Computed values

Task: estimate the r2SCAN+rVV10 result for cubic Fe3Ge [Pm-3m, no. 221].
Answer: unit cell volume 48.64 Å³ and number of atoms in the cell 4

Task: estimate the r2SCAN result for monoclinic Hf3ScP4 [P2/c, no. 13].
Answer: unit cell volume (16 atoms) 288.0 Å³

Q: What does optB88-vdW give for tetragonal PdNaPS4 [I4/mcm, no. 140]?
A: The unit cell volume is 659.7 Å³ and the number of atoms in the cell is 28.

Q: What does OFR2 give for Ti3AlC [Pm-3m]?
A: The unit cell volume (5 atoms) is 71.71 Å³.

Task: estimate the PBEsol result for hexagonal Ag3Cd3AsP2 [P-6, no. 174].
Answer: unit cell volume (Z = 1) 167.4 Å³ and volume per atom 18.60 Å³

Q: What does HSE06 give for tetragonal PbSnCd2As4 [I-42m, no. 121]?
A: The unit cell volume (Z = 2) is 466.0 Å³.

Task: estimate the r2SCAN result for rhombohedral MnCo4AgTe7Se [R3m, no. 160].
Answer: unit cell volume (hexagonal axes, Z = 3) 960.9 Å³ and volume per atom 22.88 Å³

Q: What does PBEsol+D3(BJ) give for tetragonal Na2KSbO4 [I-42m, no. 121]?
A: The unit cell volume is 246.8 Å³ and the number of atoms in the cell is 16.

Q: What does LAK give for ilmenite-type TiMgO3?
A: The unit cell volume (hexagonal axes) is 310.5 Å³, the number of formula units Z is 6 and the volume per atom is 10.35 Å³.

Task: estimate the r2SCAN+D3(BJ)-ATM result for hexagonal Zn3Mg4 [P6_3/m, no. 176].
Answer: unit cell volume (14 atoms) 248.5 Å³

Q: What does LDA give for tetragonal PtPd [P4/nmm, no. 129]?
A: The unit cell volume is 116.1 Å³, the number of formula units Z is 4 and the volume per atom is 14.52 Å³.

Task: estimate the SevenNet-0 (machine-learned potential) result for monoclinic FeMnNi2 [C2, no. 5].
Answer: unit cell volume (24 atoms) 267.4 Å³